DFT results

PaBrCl$_{3}$ (No. 12)
functional: r2SCAN+rVV10
shortest Pa–Cl distance: 2.68 Å
shortest Pa–Br distance: 2.82 Å

Rb2CO3 (P21/c), holes
functional: HSE06+SOC
remark: The holes are so heavy that they may hop rather than move in bands, which the calculation assumes
Seebeck coefficient S at T = 900 K and doping concentration 1e+18 cm⁻³: 829 uV/K
Seebeck coefficient S at T = 900 K and doping concentration 1e+19 cm⁻³: 631 uV/K
Seebeck coefficient S at T = 900 K and doping concentration 1e+20 cm⁻³: 432 uV/K
Seebeck coefficient S at T = 900 K and doping concentration 1e+21 cm⁻³: 230 uV/K